First-principles data

Pb5SnO8 [P2/m] was studied in AMSET (on r2SCAN's bands), where its electron mobility in the cell equals 41.9 cm² V⁻¹ s⁻¹ and its μh in the photovoltaic cell equals 42.8 cm² V⁻¹ s⁻¹. Within AMSET (on r2SCAN's bands), Hg2Cd3SeS4 [I-4m2] is found to have an electron mobility in the cell of 520.9 cm² V⁻¹ s⁻¹ and a μh in the photovoltaic cell of 9.9 cm² V⁻¹ s⁻¹.